Calculated properties

- tetragonal NiIrPt₆ (No. 139): r2SCAN with spin–orbit coupling net spin magnetization 0.26 T
- hexagonal CrZn₅ (No. 189): r2SCAN with spin–orbit coupling net spin magnetization 0.56 T
- orthorhombic MnFe₁₄Ga (No. 65): r2SCAN with spin–orbit coupling net spin magnetization 2.40 T
- monoclinic Fe₂Pd₈Pt (No. 12): r2SCAN with spin–orbit coupling net spin magnetization 0.71 T
- orthorhombic Ni₁₄PdCu (No. 38): r2SCAN with spin–orbit coupling net spin magnetization 0.72 T
- tetragonal MnPd₇Sb₂Te₂ (No. 139): r2SCAN with spin–orbit coupling net spin magnetization 0.21 T
- Sc3Co3Zn8 (Immm): r2SCAN with spin–orbit coupling net spin magnetization 0.24 T
- tetragonal vanadium antimonate (VSbO₄) (No. 109): r2SCAN with spin–orbit coupling net spin magnetization 0.35 T
- rhombohedral Co₃RuS₈ (No. 148): r2SCAN with spin–orbit coupling net spin magnetization 0.20 T
- Ni3Pd2AuSe8 (R3m): r2SCAN with spin–orbit coupling net spin magnetization 0.06 T
- orthorhombic NiPd₅Zn₂ (No. 55): r2SCAN with spin–orbit coupling net spin magnetization 0.17 T
- hexagonal MnCoSi (No. 189): r2SCAN with spin–orbit coupling net spin magnetization 1.39 T
- zinc-blende chromium nitride: r2SCAN with spin–orbit coupling net spin magnetization 1.18 T
- tetragonal Fe₅Ni₂Ir (No. 139): r2SCAN with spin–orbit coupling net spin magnetization 2.06 T
- monoclinic CoRh₆Pt₂ (No. 12): r2SCAN with spin–orbit coupling net spin magnetization 0.44 T
- cubic Ti₂VIr (No. 225): r2SCAN with spin–orbit coupling net spin magnetization 0.37 T